* Sr2CaMoO6 [C2/m]: r²SCAN density of states effective mass for electrons 1.5 m0, conduction band effective density of states N_c at room temperature 4.5e+19 per cm³, energy distance from the lowest conduction band to the next 0.60 eV, hole effective mass m_p* 3.6 m0, valence-band density-of-states effective mass 5.0 m0, effective density of states in the valence band at room temperature 2.8e+20 per cm³
* Rb4K2In2O5 [C2/m]: r²SCAN density of states effective mass for electrons 0.86 m0, conduction band effective density of states N_c at room temperature 2e+19 per cm³, energy distance from the lowest conduction band to the next 1.50 eV, hole effective mass m_p* 2.0 m0, valence-band density-of-states effective mass 6.8 m0, effective density of states in the valence band at room temperature 4.4e+20 per cm³
* Cu2Ga2SeS3 [C2]: r²SCAN density of states effective mass for electrons 0.16 m0, conduction band effective density of states N_c at room temperature 1.6e+18 per cm³, energy distance from the lowest conduction band to the next 1.14 eV, hole effective mass m_p* 0.75 m0, valence-band density-of-states effective mass 0.87 m0, effective density of states in the valence band at room temperature 2e+19 per cm³
* CaMnSiO4 [Cmcm]: r2SCAN+U density of states effective mass for electrons 0.45 m0, conduction band effective density of states N_c at room temperature 7.7e+18 per cm³, ΔE to next CB (same spin) 1.13 eV, hole effective mass m_p* 3.5 m0, valence-band density-of-states effective mass 7.3 m0, effective density of states in the valence band at room temperature 5e+20 per cm³
* C13H9N2O3ReS [P-1]: r2SCAN+rVV10 density of states effective mass for electrons 6.1 m0, conduction band effective density of states N_c at room temperature 3.8e+20 per cm³, energy distance from the lowest conduction band to the next 0.00 eV, hole effective mass m_p* 45 m0, valence-band density-of-states effective mass 17 m0, effective density of states in the valence band at room temperature 1.7e+21 per cm³
* TaNbRu2Sb2 [Pm]: r²SCAN density of states effective mass for electrons 0.40 m0, conduction band effective density of states N_c at room temperature 6.5e+18 per cm³, energy distance from the lowest conduction band to the next 0.06 eV, hole effective mass m_p* 0.72 m0, valence-band density-of-states effective mass 1.9 m0, effective density of states in the valence band at room temperature 6.8e+19 per cm³
* AgCuIn2Se4 [I-4]: r2SCAN+rVV10 density of states effective mass for electrons 0.033 m0, conduction band effective density of states N_c at room temperature 1.5e+17 per cm³, energy distance from the lowest conduction band to the next 2.15 eV, hole effective mass m_p* 0.78 m0, valence-band density-of-states effective mass 1.1 m0, effective density of states in the valence band at room temperature 3e+19 per cm³
* K3(B12H12)I [R-3m]: r²SCAN density of states effective mass for electrons 0.44 m0, conduction band effective density of states N_c at room temperature 7.2e+18 per cm³, energy distance from the lowest conduction band to the next 0.68 eV, hole effective mass m_p* 2.8 m0, valence-band density-of-states effective mass 9.1 m0, effective density of states in the valence band at room temperature 6.9e+20 per cm³
* Rb3NaAu2As2 [Pm]: r2SCAN+rVV10 density of states effective mass for electrons 0.41 m0, conduction band effective density of states N_c at room temperature 6.6e+18 per cm³, energy distance from the lowest conduction band to the next 0.55 eV, hole effective mass m_p* 2.7 m0, valence-band density-of-states effective mass 4.2 m0, effective density of states in the valence band at room temperature 2.1e+20 per cm³
* CsRb2VO4 [Pmn21]: r²SCAN density of states effective mass for electrons 0.72 m0, conduction band effective density of states N_c at room temperature 1.5e+19 per cm³, energy distance from the lowest conduction band to the next 0.31 eV, hole effective mass m_p* 11 m0, valence-band density-of-states effective mass 12 m0, effective density of states in the valence band at room temperature 1e+21 per cm³
* cesium tetraperoxotantalate (Cs3Ta(O2)4) [I-42m]: r²SCAN density of states effective mass for electrons 2.1 m0, conduction band effective density of states N_c at room temperature 7.8e+19 per cm³, energy distance from the lowest conduction band to the next 0.24 eV, hole effective mass m_p* 9.5 m0, valence-band density-of-states effective mass 13 m0, effective density of states in the valence band at room temperature 1.2e+21 per cm³
* LiFeInF6 [P4_2nm]: r2SCAN+U density of states effective mass for electrons 0.60 m0, conduction band effective density of states N_c at room temperature 1.2e+19 per cm³, ΔE to next CB (same spin) 1.15 eV, valence-band density-of-states effective mass 31 m0, effective density of states in the valence band at room temperature 4.3e+21 per cm³, ΔE to next VB (same spin) 0.00 eV
* Cs2SiOS2 [P-1]: r2SCAN+rVV10 density of states effective mass for electrons 0.44 m0, conduction band effective density of states N_c at room temperature 7.3e+18 per cm³, energy distance from the lowest conduction band to the next 0.76 eV, hole effective mass m_p* 9.3 m0, valence-band density-of-states effective mass 11 m0, effective density of states in the valence band at room temperature 9.3e+20 per cm³
* SrAg2SiSe3S [P1]: r2SCAN+rVV10 density of states effective mass for electrons 0.25 m0, conduction band effective density of states N_c at room temperature 3.2e+18 per cm³, energy distance from the lowest conduction band to the next 1.48 eV, hole effective mass m_p* 0.37 m0, valence-band density-of-states effective mass 0.39 m0, effective density of states in the valence band at room temperature 6.2e+18 per cm³
* Zr2Pd2GaSb [I-42d]: r²SCAN density of states effective mass for electrons 1.1 m0, conduction band effective density of states N_c at room temperature 2.9e+19 per cm³, energy distance from the lowest conduction band to the next 0.00 eV, hole effective mass m_p* 1.0 m0, valence-band density-of-states effective mass 3.6 m0, effective density of states in the valence band at room temperature 1.7e+20 per cm³
* NaCuCrCl6 [C2]: r2SCAN+U density of states effective mass for electrons 17 m0, conduction band effective density of states N_c at room temperature 1.8e+21 per cm³, ΔE to next CB (same spin) 1.29 eV, hole effective mass m_p* 4.4 m0, valence-band density-of-states effective mass 8.1 m0, effective density of states in the valence band at room temperature 5.8e+20 per cm³
* C13H10I2N2O [C2/c]: r2SCAN+rVV10 density of states effective mass for electrons 2.5 m0, conduction band effective density of states N_c at room temperature 1e+20 per cm³, energy distance from the lowest conduction band to the next 0.08 eV, hole effective mass m_p* 3.5 m0, valence-band density-of-states effective mass 9.9 m0, effective density of states in the valence band at room temperature 7.8e+20 per cm³
* MgFeSnO4 [Imma]: r2SCAN+U density of states effective mass for electrons 0.36 m0, conduction band effective density of states N_c at room temperature 5.4e+18 per cm³, ΔE to next CB (same spin) 1.95 eV, hole effective mass m_p* 16 m0, valence-band density-of-states effective mass 17 m0, effective density of states in the valence band at room temperature 1.7e+21 per cm³
* C15H17ClO [P2_1]: r2SCAN+rVV10 density of states effective mass for electrons 6.7 m0, conduction band effective density of states N_c at room temperature 4.3e+20 per cm³, energy distance from the lowest conduction band to the next 0.00 eV, hole effective mass m_p* 14 m0, valence-band density-of-states effective mass 10 m0, effective density of states in the valence band at room temperature 8.4e+20 per cm³
* Pb3FeF9·H2O [P-1]: r2SCAN+U density of states effective mass for electrons 33 m0, conduction band effective density of states N_c at room temperature 4.7e+21 per cm³, ΔE to next CB (same spin) 0.00 eV, hole effective mass m_p* 8.2 m0, valence-band density-of-states effective mass 5.8 m0, effective density of states in the valence band at room temperature 3.5e+20 per cm³
* Ag2Cr3TaS8 [Pmna]: r²SCAN density of states effective mass for electrons 0.70 m0, conduction band effective density of states N_c at room temperature 1.5e+19 per cm³, ΔE to next CB (same spin) 0.04 eV, hole effective mass m_p* 0.65 m0, valence-band density-of-states effective mass 0.90 m0, effective density of states in the valence band at room temperature 2.2e+19 per cm³
* K2NaScAs2 [Ibam]: r2SCAN+rVV10 density of states effective mass for electrons 1.7 m0, conduction band effective density of states N_c at room temperature 5.5e+19 per cm³, energy distance from the lowest conduction band to the next 0.01 eV, hole effective mass m_p* 1.1 m0, valence-band density-of-states effective mass 2.3 m0, effective density of states in the valence band at room temperature 9e+19 per cm³
* lutetium carbodiimide (Lu2(CN2)3) [R-3c]: r²SCAN density of states effective mass for electrons 6.5 m0, conduction band effective density of states N_c at room temperature 4.1e+20 per cm³, energy distance from the lowest conduction band to the next 0.01 eV, hole effective mass m_p* 2.1 m0, valence-band density-of-states effective mass 7.8 m0, effective density of states in the valence band at room temperature 5.5e+20 per cm³
* bismuth trifluoride (BiF3) [Pnma]: r²SCAN density of states effective mass for electrons 13 m0, conduction band effective density of states N_c at room temperature 1.1e+21 per cm³, energy distance from the lowest conduction band to the next 0.00 eV, hole effective mass m_p* 4.0 m0, valence-band density-of-states effective mass 9.2 m0, effective density of states in the valence band at room temperature 7e+20 per cm³
* K4CdPu3O12 [Im-3m]: r²SCAN density of states effective mass for electrons 8.8 m0, conduction band effective density of states N_c at room temperature 6.6e+20 per cm³, ΔE to next CB (same spin) 0.00 eV, opposite-spin CB edge relative to the overall CB minimum 1.07 eV, hole effective mass m_p* 1.3 m0, valence-band density-of-states effective mass 1.2 m0
* kesterite-type copper zinc silicon selenide: r²SCAN density of states effective mass for electrons 0.14 m0, conduction band effective density of states N_c at room temperature 1.3e+18 per cm³, energy distance from the lowest conduction band to the next 0.82 eV, hole effective mass m_p* 0.89 m0, valence-band density-of-states effective mass 1.5 m0, effective density of states in the valence band at room temperature 4.6e+19 per cm³
* TlInF2 [P4mm]: r2SCAN+rVV10 density of states effective mass for electrons 0.56 m0, conduction band effective density of states N_c at room temperature 1.1e+19 per cm³, energy distance from the lowest conduction band to the next 0.00 eV, hole effective mass m_p* 0.60 m0, valence-band density-of-states effective mass 0.76 m0, effective density of states in the valence band at room temperature 1.6e+19 per cm³
* C8H16N2NiS2 [C2/c]: r2SCAN+rVV10 density of states effective mass for electrons 16 m0, conduction band effective density of states N_c at room temperature 1.6e+21 per cm³, energy distance from the lowest conduction band to the next 0.00 eV, hole effective mass m_p* 17 m0, valence-band density-of-states effective mass 13 m0, effective density of states in the valence band at room temperature 1.2e+21 per cm³
* C5H8N12O5 [P-1]: r2SCAN+rVV10 density of states effective mass for electrons 14 m0, conduction band effective density of states N_c at room temperature 1.4e+21 per cm³, energy distance from the lowest conduction band to the next 0.00 eV, valence-band density-of-states effective mass 15 m0, effective density of states in the valence band at room temperature 1.4e+21 per cm³, splitting of the top two valence bands 0.11 eV
* Fe2Cr(PO4)3 [R-3c]: r2SCAN+U density of states effective mass for electrons 12 m0, conduction band effective density of states N_c at room temperature 1e+21 per cm³, ΔE to next CB (same spin) 0.00 eV, hole effective mass m_p* 7.0 m0, valence-band density-of-states effective mass 12 m0, effective density of states in the valence band at room temperature 1.1e+21 per cm³
* LiLaCe2N4 [Cmcm]: r²SCAN density of states effective mass for electrons 1.4 m0, conduction band effective density of states N_c at room temperature 4.3e+19 per cm³, energy distance from the lowest conduction band to the next 0.07 eV, hole effective mass m_p* 1.2 m0, valence-band density-of-states effective mass 2.3 m0, effective density of states in the valence band at room temperature 8.5e+19 per cm³
* C12H22Er2O23 [P1]: r2SCAN+rVV10 density of states effective mass for electrons 5.8 m0, conduction band effective density of states N_c at room temperature 3.5e+20 per cm³, energy distance from the lowest conduction band to the next 0.02 eV, hole effective mass m_p* 18 m0, valence-band density-of-states effective mass 13 m0, effective density of states in the valence band at room temperature 1.2e+21 per cm³